Computed values

With r²SCAN, we obtain for MoNb2Ta3 in No. 65 a mean distance from Ta to its 8 nearest neighbours of 2.853 Å.